Simulation summary

C12H16Br2CuN2O3 (space group No. 2) by r2SCAN+rVV10 -> dNN(H–O) 0.98 Å, dNN(H–C) 1.08 Å, dNN(N–C) 1.34 Å, dNN(N–Cu) 1.97 Å, dNN(H–Br) 2.17 Å, dNN(Cu–Br) 2.43 Å